First-principles data

BaIn4Sn [P6/mmm] | DFT (r2SCAN) | magnetic moment per formula unit: 0.00 μB